Simulation summary

SOGGA predicts that BaNi2O8Sr5 (C2, no. 5) (remark: another spin order may be lower) has a total magnetic moment per formula unit of 4.0 μB.
r2SCAN gives BaCuO2 (R-3m, no. 166) a total magnetic moment per formula unit of 1.0 μB.
r2SCAN gives Co3CuRu (R3m, no. 160) (remark: another spin order may be lower) a net magnetic moment of 6.01 μB per formula unit.
r2SCAN gives C2O8Sb2Sr (Ccc2, no. 37) a net moment per formula unit of 0.00 μB.
r2SCAN predicts that Fe2Co4GaSi (P4/mmm) has a total magnetic moment of 11.00 μB per formula unit.
B3LYP predicts that Cl4MnZn (C2/m, no. 12) (remark: another spin order may be lower) has a total magnetic moment per formula unit of 5.00 μB.
r2SCAN predicts that Co2Fe7 (P-3m1, no. 164) has a net magnetic moment of 22.07 μB per formula unit.
r2SCAN predicts that GdRh3 (Pm-3m, no. 221) (remark: the magnetic order is undecided) has a magnetic moment per formula unit of 7.0 μB.
HSE06 predicts that LuMn2Si2 (I4/mmm, no. 139) (remark: other calculations of this phase find no net moment) has a total spin moment of 7.74 μB/formula unit.
r2SCAN gives Al2Cl7In (C2, no. 5) a magnetic moment of 0.00 μB per formula unit.
LDA gives Hf5RhSb2 (I4/mcm) a total spin moment of 0.00 μB/formula unit.
r2SCAN gives B2Mn (P6/mmm, no. 191) a magnetic moment of 0.00 μB/formula unit.